Simulation summary

orthorhombic ZnAu2Sr (space group #62) | DFT-r2SCAN | Zn quadrupolar coupling constant CQ (absolute value) 15.6 MHz | highest nuclear quadrupole resonance frequency of zinc 4.67 MHz
orthorhombic Ni4TiSc2Si4 (space group #71) | DFT-r2SCAN | Ti quadrupolar coupling constant CQ (absolute value) 3.54 MHz | highest nuclear quadrupole resonance frequency of titanium 0.690 MHz | zz component of the Ni electric-field-gradient tensor in its principal axis system -3.34 ×10²¹ V/m² | ηQ(Ni) 0.34 | Ni quadrupolar coupling constant CQ (absolute value) 13.1 MHz | highest nuclear quadrupole resonance frequency of nickel 6.66 MHz
trigonal Cu2MgLaGe2 (space group #164) | DFT-r2SCAN | Mg quadrupolar coupling constant CQ (absolute value) 0.702 MHz | highest nuclear quadrupole resonance frequency of magnesium 0.211 MHz | zz component of the Cu electric-field-gradient tensor in its principal axis system 2.38 ×10²¹ V/m² | ηQ(Cu) 0.00 | Cu quadrupolar coupling constant CQ (absolute value) 12.7 MHz | highest nuclear quadrupole resonance frequency of copper 6.33 MHz
tetragonal AlLiGeS4 (space group #82) | DFT-r2SCAN | Al quadrupolar coupling constant CQ (absolute value) 1.90 MHz | highest nuclear quadrupole resonance frequency of aluminum 0.571 MHz | zz component of the Ge electric-field-gradient tensor in its principal axis system 0.139 ×10²¹ V/m² | ηQ(Ge) 0.00 | Ge quadrupolar coupling constant CQ (absolute value) 0.661 MHz | highest nuclear quadrupole resonance frequency of germanium 0.110 MHz
tetragonal SnAlZn (space group #129) | DFT-r2SCAN | Al quadrupolar coupling constant CQ (absolute value) 3.21 MHz | highest nuclear quadrupole resonance frequency of aluminum 0.962 MHz | zz component of the Sn electric-field-gradient tensor in its principal axis system -5.44 ×10²¹ V/m² | ηQ(Sn) 0.00
tetragonal Au5MgGe (space group #123) | DFT-r2SCAN | Ge quadrupolar coupling constant CQ (absolute value) 26.8 MHz | highest nuclear quadrupole resonance frequency of germanium 4.47 MHz
Na2PSe2S (space group C2/m) | r2SCAN+rVV10 | S quadrupolar coupling constant CQ (absolute value) 32.9 MHz | highest nuclear quadrupole resonance frequency of sulfur 16.5 MHz
tetragonal ScAmSb (space group #129) | r2SCAN+rVV10 | Sb quadrupolar coupling constant CQ (absolute value) 28.9 MHz | highest nuclear quadrupole resonance frequency of antimony 8.67 MHz
tetragonal TiAlMg30O32 (space group #123) | r2SCAN+U | Ti quadrupolar coupling constant CQ (absolute value) 23.3 MHz | highest nuclear quadrupole resonance frequency of titanium 5.00 MHz
tetragonal InRhY2 (space group #123) | DFT-r2SCAN | In quadrupolar coupling constant CQ (absolute value) 151 MHz | highest nuclear quadrupole resonance frequency of indium 25.2 MHz
orthorhombic CoFeMg2Ge2 (space group #72) | DFT-r2SCAN | Ge quadrupolar coupling constant CQ (absolute value) 11.4 MHz | highest nuclear quadrupole resonance frequency of germanium 1.76 MHz
rhombohedral Al7Cu2Ce2La (space group #166) | DFT-r2SCAN | Cu quadrupolar coupling constant CQ (absolute value) 4.70 MHz | highest nuclear quadrupole resonance frequency of copper 2.35 MHz
rhombohedral ordered Zr0.25Ti0.75Sb (space group #146) | DFT-r2SCAN | Ti quadrupolar coupling constant CQ (absolute value) 8.94 MHz | highest nuclear quadrupole resonance frequency of titanium 1.89 MHz
tetragonal Co2SrAsP (space group #107) | DFT-r2SCAN | Co quadrupolar coupling constant CQ (absolute value) 14.4 MHz | highest nuclear quadrupole resonance frequency of cobalt 3.00 MHz | zz component of the As electric-field-gradient tensor in its principal axis system 1.12 ×10²¹ V/m² | ηQ(As) 0.00 | As quadrupolar coupling constant CQ (absolute value) 8.40 MHz | highest nuclear quadrupole resonance frequency of arsenic 4.20 MHz
monoclinic BiKGeS4 (space group #14) | r2SCAN+rVV10 | Bi quadrupolar coupling constant CQ (absolute value) 116 MHz | highest nuclear quadrupole resonance frequency of bismuth 19.3 MHz | zz component of the Ge electric-field-gradient tensor in its principal axis system 3.15 ×10²¹ V/m² | ηQ(Ge) 0.79 | Ge quadrupolar coupling constant CQ (absolute value) 14.9 MHz | highest nuclear quadrupole resonance frequency of germanium 2.36 MHz
trigonal Ga6RuCa2 (space group #164) | DFT-r2SCAN | Ru quadrupolar coupling constant CQ (absolute value) 16.6 MHz | highest nuclear quadrupole resonance frequency of ruthenium 4.97 MHz | zz component of the Ga electric-field-gradient tensor in its principal axis system -7.38 ×10²¹ V/m² | ηQ(Ga) 0.01 | Ga quadrupolar coupling constant CQ (absolute value) 30.5 MHz | highest nuclear quadrupole resonance frequency of gallium 15.3 MHz